We ran r2SCAN on Cs2Pd3S4 (Fmmm) and found that its total magnetic moment per atom is 0.00 Bohr magnetons per atom.
When Tl2ZnS4 (P21/m) is calculated with r2SCAN+rVV10, the total magnetic moment per atom is 0.00 Bohr magnetons per atom.
When cubic perovskite potassium trifluoromanganate (Pm-3m) is calculated with r2SCAN, the total magnetic moment per atom is 0.00 Bohr magnetons per atom.
When Cs2LiAsO4 (Cmc21) is calculated with PBE, the total magnetic moment per atom is 0.00 Bohr magnetons per atom.
We ran r2SCAN+D4 on YbBrF (P4/nmm) and found that its total magnetic moment per atom is 0.00 Bohr magnetons per atom.
We ran r2SCAN on NaLa2Cu3P3 (P63/mmc) and found that its total magnetic moment per atom is 0.00 Bohr magnetons per atom.
We ran r2SCAN on PuZn2 (Fd-3m) and found that its total magnetic moment per atom is 0.00 Bohr magnetons per atom.
When SrInCrO4 (Pnma) is calculated with r2SCAN (remark: the magnetic order is undecided), the total magnetic moment per atom is 0.43 Bohr magnetons per atom.